First-principles data

LaPt2SbAs in P4/nmm, tetragonal by r²SCAN → ΔE_hull 42 meV per atom, cohesive energy per atom 5.18 eV atom⁻¹, total density of states (TDOS) at E_F 0.28 per eV per atom, band-structure Sommerfeld coefficient γ_band 3.30 mJ/(mol K²), mass per unit volume 11.27 g/cc, formation enthalpy with spin-orbit coupling -1.012 eV atom⁻¹
W2NI8 in P-1 by r2SCAN+U+rVV10 → ΔE_hull 105 meV per atom, total density of states (TDOS) at E_F 0.24 per eV per atom, band-structure Sommerfeld coefficient γ_band 6.2 mJ/(mol K²), mass per unit volume 6.14 g/cc, DOS at E_F with SOC 0.28 per eV per atom